Compound	Symmetry	Theory	Remark	Formation energy per atom [eV per atom]
NaBi2NbSe6	C2/m	mBEEF	doubtful: it includes the strain energy of another functional's geometry	-0.45